r2SCAN+rVV10 run on Cs2Mg3SnP4 (P-3m1) finished: cell volume (Z = 2) = 550.6 Å³